Calculated properties

Ga2SnTe (I-42d) / r²SCAN with spin-orbit coupling / energy gap at the r²SCAN level with spin–orbit interaction 0.21 eV